compound & space group & method & distance to the next valence band [eV] \\
\hline
Bi$_{4}$Te$_{2}$O$_{9}$Br$_{2}$ & P4mm & r²SCAN+rVV10 & 0.07 \\
K$_{2}$MgHF$_{3}$ & Immm & DFT-r2SCAN & 2.61 \\